{"compound": "LaScSb", "space_group": "I4/mmm", "system": "(103) surface, ending in half a plane of Sc over Sb", "method": "r2SCAN+rVV10", "direction-averaged surface stress (tensile positive) [N/m]": 0.9}
{"compound": "Sr2Ir3CuGa4(112)", "space_group": "P-4m2, no. 115", "system": "outermost layer IrGa, subsurface Sr2IrCuGa2", "method": "r2SCAN", "direction-averaged surface stress (tensile positive) [N/m]": 1.3}
{"compound": "BaAu2GeS4(010)", "space_group": "C2221, no. 20", "system": "outermost layer Ba, subsurface 2 S", "method": "r2SCAN", "direction-averaged surface stress (tensile positive) [N/m]": 0.2}
{"compound": "EuAgP(10-12)", "space_group": "P63/mmc, no. 194", "system": "outermost layer AgP, subsurface 2 Eu", "method": "r2SCAN", "direction-averaged surface stress (tensile positive) [N/m]": 0.5}
{"compound": "HgSn3SbP(100)", "space_group": "P21/m, no. 11", "system": "outermost layer Hg, subsurface Sn and SnSb", "method": "r2SCAN+rVV10", "direction-averaged surface stress (tensile positive) [N/m]": -0.1}
{"compound": "LiHg3", "space_group": "P63/mmc", "system": "(0001) surface, ending in LiHg3 over LiHg3", "method": "r2SCAN", "direction-averaged surface stress (tensile positive) [N/m]": 0.9}
{"compound": "hexagonal potassium silicofluoride(10-10)", "space_group": "P63mc, no. 186", "system": "outermost layer half a plane of K, subsurface F", "method": "r2SCAN", "direction-averaged surface stress (tensile positive) [N/m]": -0.3}
{"compound": "Sr2CoGe2O7", "space_group": "P-421m", "system": "(101) surface, ending in O (out of GeO) over Sr, O, O, Ge (out of GeO) and O", "method": "r2SCAN+U", "direction-averaged surface stress (tensile positive) [N/m]": 0.2}
{"compound": "half-Heusler NbRuSb(100)", "system": "outermost layer half a plane of Ru, subsurface NbSb", "method": "r2SCAN", "direction-averaged surface stress (tensile positive) [N/m]": 1.6}
{"compound": "Ag2GeS3", "space_group": "Cmc21", "system": "(010) surface, ending in Ag2S over Ge", "method": "r2SCAN", "direction-averaged surface stress (tensile positive) [N/m]": -0.1}
{"compound": "calcium tantalum oxynitride(010)", "space_group": "Pmc21, no. 26", "system": "outermost layer 2 O, subsurface O", "method": "r2SCAN", "direction-averaged surface stress (tensile positive) [N/m]": 2.0}
{"compound": "NaZn13-type LaCu13(111)", "system": "outermost layer half a plane of La, subsurface 3 Cu", "method": "r2SCAN", "direction-averaged surface stress (tensile positive) [N/m]": 0.2}
{"compound": "Ba2PdS3(101)", "space_group": "Immm, no. 71", "system": "outermost layer Ba, subsurface S", "method": "r2SCAN+rVV10", "direction-averaged surface stress (tensile positive) [N/m]": 0.7}
{"compound": "ZnScInSe3(011)", "space_group": "Cmcm, no. 63", "system": "outermost layer Zn, subsurface 2 Se", "method": "r2SCAN+rVV10", "direction-averaged surface stress (tensile positive) [N/m]": 0.1}
{"compound": "La6In2CO", "space_group": "Fm-3m", "system": "(111) surface, ending in half a plane of O over La3In", "method": "r2SCAN", "direction-averaged surface stress (tensile positive) [N/m]": 0.5}
{"compound": "NaCl-type tin monophosphide(110)", "system": "outermost layer half a plane of SnP, subsurface SnP", "method": "r2SCAN", "direction-averaged surface stress (tensile positive) [N/m]": 0.8}